Calculated properties

Crystal  Symmetry  Method  Remark  Result
amorphous Zr62Ta38 oxide  -  r2SCAN with HSE06's shift  a learned potential made the glass  theoretical Tauc gap 4.76 eV; refractive index at 633 nm 2.187
InY4Si  P21/m  DFT (r2SCAN)  -  resistivity times mean free path along worst axis 70.3 ×10⁻¹⁶ Ω m²; spin polarisation of current 2 %
GeVO4  I-4  r2SCAN+U shifted to the HSE06 gap  -  refractive index at 589 nm (across c) 1.76; refractive index at 589 nm (along c) 1.75
HfZrTi2Ge8  Pmm2  DFT (r2SCAN)  -  volume 17.0 Å³/atom